Compound  Symmetry  System  experiment  Functional  Remark  Result
CsCl-type CsBr  Pm-3m  on the r2SCAN+rVV10 structure  band gap 7.5 eV (mean value)  HSE06 with spin-orbit coupling  -  calculated bandgap energy 5.58 eV
NiSbSe4  P2/m, no. 10  -  -  r2SCAN+rVV10  -  magnitude of e²qQ/h at the Sb site 46.8 MHz; highest Sb NQR frequency 12.7 MHz
PbBi6PtI12  R-3, no. 148  -  -  r2SCAN+rVV10  -  m* of holes parallel to the (001) plane 0.44 m0; m_h* along c 1.9 m0
BaGa12O19  P63mc  -  -  r2SCAN  signs depend on the cell's orientation  piezoelectric strain tensor component d15 -0.6 pC/N; piezoelectric strain tensor component d31 -0.7 pC/N; piezoelectric strain tensor component d33 3.9 pC/N
HfO2/crystalline HfTaC2 interface, with 4.5 interfacial O atoms per nm²  -  -  -  r2SCAN  a learned potential made the glass  vacuum work function of the electrode cleaved from the insulator 4.949 eV
Mn2TeSe2  Immm, no. 71  -  -  r2SCAN+SOC  -  MAE density 2.16 MJ/m³; magneto-crystalline anisotropy energy E_MCA 0.80 meV per magnetic atom; magnetic anisotropy field H_K 6.9 T; dimensionless magnetic hardness (κ) 2.09; theoretical maximum energy product 124 kJ/m³; net spin magnetization 0.79 T
CrB-type NiB  -  -  -  r2SCAN  -  electronic density of states near the Fermi level (within about 0.2 eV) 0.266 states/eV per atom; Fermi velocity averaged over the Fermi surface 5.114 10⁵ m/s; Hill-averaged shear modulus G_H 121.0 GPa; polycrystalline Young's modulus (Hill) 316.8 GPa; ν_H 0.309; speed of sound (longitudinal, polycrystalline) 7.740 km/s
CaAg11Zn  C2/m, no. 12  Ag–Zn exchange defect, charge: 0  -  r2SCAN  -  total energy change on exchanging the positions of two nearby atoms -0.03 eV
Y5Rh4Sn  P4/mmm, no. 123  -  -  r2SCAN  -  principal EFG component V_zz at the Sn site -19.6 ×10²¹ V/m²; Sn quadrupolar asymmetry parameter η_Q 0.00
FrReF8  P4/nmm, no. 129  -  -  r2SCAN  -  principal EFG component V_zz at the Fr site 17.2 ×10²¹ V/m²; Fr quadrupolar asymmetry parameter η_Q 0.00; principal EFG component V_zz at the Re site 24.0 ×10²¹ V/m²; Re quadrupolar asymmetry parameter η_Q 0.00; magnitude of e²qQ/h at the Re site 1125 MHz; highest Re NQR frequency 338 MHz
SrCl2·H2O  Pnma  -  -  r2SCAN  -  energy above the hull (EAH) 0.0 meV per atom; E_coh 3.95 eV atom⁻¹; mass per unit volume 2.92 g/cc
SrRh3C  Pm-3m, no. 221  -  -  r2SCAN  -  real part of the relative permittivity at 633 nm 3.7; imaginary relative permittivity (2nk) at 633 nm 28